With PET-MAD-S 1.6 (machine-learned potential), we obtain for Hf3Zr3RuSb2 [P-62m] a heat of formation of -0.67 eV atom⁻¹.

Calculations on monoclinic Ru₂Zn₆Ga [C2/m] with DFT-r2SCAN yield a number of electrons in occupied 4p states per Ga atom of 2.7 and a centre of gravity of the occupied Ga 4p states with respect to the Fermi energy of -4.47 eV.

With r2SCAN shifted to the HSE06 gap, we obtain for trigonal BiHfTaO₆ [P3̄1c] a RI at 589 nm (polarization ⊥ c) of 2.30 and a n_c(589 nm) of 2.24.

With r2SCAN+U+rVV10 shifted to the HSE06 gap, we obtain for monoclinic RbCrSbCl₆ [C2] a zero-frequency electronic refractive index of 1.79, an optical dielectric constant of 3.20, a refractive index n (λ = 589 nm) of 1.83, a long-wavelength Δn of 0.046, a Δn at 589 nm of 0.051 and a V_d of 26.

Calculations on KMo2O4 [P1] (temperature: 900, bands: hse06, carriers: electrons, doping: 19) with strained cells' levels (r2SCAN, without spin-orbit coupling) yield a deformation potential constant E_1 for electrons of 1.5 eV.

Calculations on the (201) facet of monoclinic Sb₂Se₃ (antimony selenide) [C2/m] (Se termination above Se and Sb) with r2SCAN+rVV10 yield an outward displacement of the outermost Se atoms relative to the slab centre of -0.02 angstrom.

Calculations on orthorhombic TaRu [Cmmm] with DFT-r2SCAN yield a CIELAB lightness of 78, an a* (CIELAB colour) of 1, a CIE b* of -1 and a colour coordinate C* (CIELAB) of 2.

Calculations on a complex of a hydrogen interstitial and gallium replacing silicon in 4H-silicon carbide with DFT-r2SCAN yield an E_bind ((Ga(Si)–Hᵢ)⁰ formed from Ga(Si)⁻¹ + Hᵢ⁺¹, > 0 is attractive) of 1.21 eV and an E_bind ((Ga(Si)–Hᵢ)⁻² formed from Ga(Si)⁻¹ + Hᵢ⁻¹, > 0 is attractive) of -0.43 eV.

Calculations on orthorhombic Ti₅NbIr₆ [Immm] with DFT-r2SCAN yield a bulk modulus K of 250 GPa.

With DFT-r2SCAN, we obtain for the (112̄0) trigonal Zr₂Ni₃CuGa₂ surface [P3m1] (8.2 Å thick layer) a mean distance to the closest neighbouring atom of 2.459 angstrom, a film thickness measured between the outermost atomic centers of 6.264 angstrom and a minimum distance between any two atoms of 2.352 angstrom.

Calculations on potassium replacing barium in alpha-BaCu₂Se₂ (at the allowed chemical potentials that minimize its formation energy) with r2SCAN with HSE06 band edges yield a defect formation energy of the 0 charge state for E_F at the valence band edge of 0.46 eV and a defect formation energy of the -1 charge state for E_F at the valence band edge of 0.48 eV.

With DFT-r2SCAN, we obtain for TlHf3S6 [P-3m1] a mean atomic volume of 23.5 Å3/atom.

With r2SCAN+rVV10, we obtain for niobium(110) on zirconium monosilicide (210) (remark: this method failed its lab check) a work of separation of 3.56 J m-2, a metal–substrate work of adhesion W_a (not exceeding 2σ_metal) of 3.56 J m-2 and an angle of contact of 64 deg.

Calculations on monoclinic Cs₂SnOS₂ [C2/m] with r2SCAN+rVV10 yield a minimum tin–oxygen bond distance d_min of 2.04 angstrom, a minimum tin–sulfur bond distance d_min of 2.33 angstrom, a minimum cesium–oxygen bond distance d_min of 3.29 angstrom and a minimum cesium–sulfur bond distance d_min of 3.36 angstrom.

With DFT-r2SCAN, we obtain for SrLaOsO6 [P-31c] a Fermi-level density of states g(E_F) in the presence of SOC of 0.49 per eV per atom.

With r2SCAN + SOC, we obtain for electrons in Ca2Sb2S5 [P21/c] a S at carrier concentration 1e+18 cm⁻³ and T = 900 K of -632 uV/K, a S at carrier concentration 1e+19 cm⁻³ and T = 900 K of -433 uV/K, a S at carrier concentration 1e+20 cm⁻³ and T = 900 K of -233 uV/K and a S at carrier concentration 1e+21 cm⁻³ and T = 900 K of -58 uV/K.

With DFT-HSE06, we obtain for the (301̄) monoclinic Cd₂OS surface [Cm] (CdOS (out of CdO₂S₂) termination above Cd, from the bulk band edges) an E_vac − E_VBM of 6.62 eV.

With DFT-r2SCAN, we obtain for rhombohedral Ca₆Tc₂N₆H [R3̄] a principal EFG component V_zz at the Ca site of 3.67 ×10²¹ V/m², an electric field gradient asymmetry η at the calcium nucleus of 0.36, an absolute value of the nuclear quadrupole coupling constant of calcium of 3.62 MHz, a position of the highest-frequency peak in the calcium NQR spectrum of 0.766 MHz, a principal EFG component V_zz at the Tc site of 6.72 ×10²¹ V/m² and an electric field gradient asymmetry η at the technetium nucleus of 0.00.

With r2SCAN+rVV10, we obtain for CoSn(101̄0) (P6/mmm) deposited on chromium antimonide (0001) (P6₃/mmc) a work of separation of 2.74 J m-2, a smallest cross-interface atomic separation of 2.48 angstrom and a ΔΦ (CoSn relative to CrSb) of 0.87 eV.

With EV93, we obtain for the (101) tetragonal AuGaSe₂ surface [P4₂/m] (13.2 Å thick layer) a surface electron affinity χ of 3.32 eV.

Calculations on monoclinic C₂N₃S₃ [P2₁/c] with r2SCAN+rVV10 yield a minimum carbon–nitrogen bond distance d_min of 1.32 angstrom and a minimum nitrogen–sulfur bond distance d_min of 1.65 angstrom.

With DFT-r2SCAN, we obtain for tetragonal RbAlF₄ (rubidium tetrafluoroaluminate) [I4/mcm] a conduction-band effective mass parallel to the ab plane of 0.51 m_e and an electron effective mass along c of 0.53 m_e.

With r2SCAN+U+rVV10, we obtain for Cr3TeBr7 [P3m1] an in-plane (ab) hole effective mass of 7.6 m_e and a hole effective mass along the c axis of 1.4 m_e.

Calculations on C5FeSe5 [C2/c] with rVV10 yield a mean atomic volume of 24.3 Å3/atom.